First-principles data

Task: estimate the r2SCAN meta-GGA result for Al10Fe2Ca (No. 63).
Answer: Bader volume averaged over Ca sites 13.0 Å^3, Bader volume averaged over Fe sites 25.9 Å^3 and Bader volume averaged over Al sites 13.8 Å^3

Q: What does r2SCAN meta-GGA give for La2Pd3AgGe4 (P-4m2)?
A: The Bader volume averaged over La sites is 21.9 Å^3, the Bader volume averaged over Pd sites is 20.5 Å^3, the Bader volume averaged over Ag sites is 19.4 Å^3 and the Bader volume averaged over Ge sites is 18.4 Å^3.

Task: estimate the r²SCAN+rVV10 result for Zn2AgNaBr6 (No. 15).
Answer: Bader volume averaged over Na sites 9.7 Å^3, Bader volume averaged over Ag sites 20.1 Å^3, Bader volume averaged over Zn sites 13.9 Å^3 and Bader volume averaged over Br sites 36.6 Å^3

Task: estimate the r2SCAN meta-GGA result for Al12CoFe (No. 38).
Answer: Bader volume averaged over Fe sites 31.1 Å^3, Bader volume averaged over Co sites 30.1 Å^3 and Bader volume averaged over Al sites 12.0 Å^3